DFT results

In3AlAs4 (indium aluminum arsenide) in P-43m / r2SCAN+rVV10 / volume of the conventional unit cell (8 atoms) 213.0 Å³
Nb15In in Pm-3m / GGA-PBEsol / conventional cell volume (Z = 1) 283.0 Å³ / volume per atom 17.69 Å³